First-principles data

| Compound | Space group | Theory | Result |
|---|---|---|---|
| LaPbAlTiO6 | P42/mmc, No. 131 | PBEsol | unit-cell volume (20 atoms) 228.1 Å³ |
| Li4AlGa3O8 | P1 | PBEsol | unit-cell volume 169.9 Å³; number of atoms in the cell 16 |
| Be4CN | R-3m, No. 166 | r2SCAN | unit-cell volume (hexagonal axes) 260.3 Å³; number of atoms in the cell 36; volume per atom 7.230 Å³ |
| CdPbSe2 | P4/mmm, No. 123 | PBE | unit-cell volume (Z = 1) 107.8 Å³; volume per atom 26.96 Å³ |
| TaTiW2 | Fm-3m, No. 225 | PET-OMat-S (machine-learned potential) | unit-cell volume (Z = 4) 265.3 Å³ |
| FeBe3 | P63/mmc | PBE | unit-cell volume (Z = 2) 67.20 Å³ |
| SrPb6Cu2S8 | C222 | r2SCAN | unit-cell volume 1682 Å³; number of atoms in the cell 68 |
| CaMgCo4O8 | Amm2, No. 38 | PET-OMat-S (machine-learned potential) | unit-cell volume (28 atoms) 259.6 Å³ |